DFT results

When Gd2C [R-3m] is calculated with r2SCAN+rVV10, the IP of the freestanding monolayer is 3.58 eV, the vacuum level offset ΔE_vac between the two sides of an isolated layer is 0.00 eV, the theoretical E_g(monolayer) − E_g(bulk) is 0.00 eV, the net magnetic moment per unit area of a freestanding monolayer is 143.4 μB per nm² and the exfoliation energy per unit area is 92.8 meV/Å².
When Si2Te [Cmcm] is calculated with vdW-DF-cx, the IP of the freestanding monolayer is 4.095 eV, the net magnetic moment per unit area of a freestanding monolayer is 0 μB per nm², the theoretical E_g(monolayer) − E_g(bulk) is 0.00 eV and the vacuum level offset ΔE_vac between the two sides of an isolated layer is 0.00 eV.